tetragonal CdZn$_{3}$O$_{4}$ (space group P$\bar{4}$m2) by MACE-MPA-0 (machine-learned potential) → cell volume 107.6 Å³, number of formula units Z 1
tetragonal Cu$_{2}$ZnSnS$_{4}$ (space group I$\bar{4}$2m) by GGA-PBE → cell volume 327.0 Å³, number of formula units Z 2
trigonal YCu$_{3}$Sc$_{2}$S$_{6}$ (space group P31m) by r2SCAN meta-GGA → cell volume (Z = 1) 225.5 Å³, volume per atom 18.79 Å³
BaCaO2 (space group P4/mmm) by GGA-PBEsol → cell volume 71.49 Å³, number of formula units Z 1
RbGeH3 (space group R3m) by DFT-LDA → cell volume (hexagonal axes, 15 atoms) 233.4 Å³, volume per atom 15.56 Å³
Pb3S2Se (space group I4/mmm) by PET-OMat-S (machine-learned potential) → cell volume 337.2 Å³, number of formula units Z 2
tetragonal InTe (space group I4/mcm) by LAK → cell volume (16 atoms) 598.0 Å³
monoclinic ScInGaAlN$_{4}$ (space group Pm) by DFT-LDA → cell volume 100.6 Å³, number of formula units Z 1, volume per atom 12.57 Å³
NaCoTaO4 (space group Pbcn) by r2SCAN+U → cell volume 334.0 Å³, number of formula units Z 4
rock-salt ScN by r2SCAN meta-GGA → cell volume (8 atoms) 91.73 Å³
orthorhombic HfMn$_{2}$Cu$_{2}$Zn (space group Imm2) by GGA-PBEsol → cell volume 156.1 Å³, number of formula units Z 2, volume per atom 13.01 Å³
ferroelectric LiTaO3 (space group R3c) by HSE06 hybrid DFT → cell volume (hexagonal axes, Z = 6) 315.4 Å³, volume per atom 10.51 Å³
monoclinic SbAs$_{3}$O$_{6}$ (space group P2$_{1}$) by r2SCAN meta-GGA → cell volume (Z = 2) 333.8 Å³, volume per atom 16.69 Å³
rhombohedral AgBiS$_{2}$ (space group R$\bar{3}$m) by revPBE → cell volume (hexagonal axes) 282.1 Å³, number of atoms in the cell 12
In6AlAs7 (space group R3m) by LAK → cell volume (hexagonal axes) 1218 Å³, number of formula units Z 3, volume per atom 29.00 Å³
Zr2WSi2 (space group P4/mbm) by PET-MAD-S 1.6 (machine-learned potential) → cell volume (Z = 2) 169.4 Å³